Calculated properties

crystal, space group, method, result
AgAu3S8, #38, rev-vdW-DF2, cell volume V 491.6 Å³; number of atoms in the cell 24
ScNbGe, #129, PBEsol, volume of the conventional unit cell (Z = 2) 110.8 Å³
K3BAs2, #15, r2SCAN+rVV10, volume of the unit cell (24 atoms) 726.7 Å³
defect chalcopyrite CdGa2S4, #82, PBE, unit cell volume 329.5 Å³; number of formula units Z 2